DFT (PBEsol) predicts that orthorhombic MgZrZnSn (#47) has a lowest optical-branch frequency at the BZ center (negative for an imaginary mode) of 116.4 cm-1, a λ_ep of 0.205 and a mean free path of electrons at 300 K of 15.29 nm.
r2SCAN + SOC gives BaCa2BiAs (P4mm) a magnitude of the valence-band spin splitting of 0.00 meV, a SOC-induced conduction-band spin splitting of 6 meV and a conduction-band spin-splitting coefficient α of 0.26 eV Å.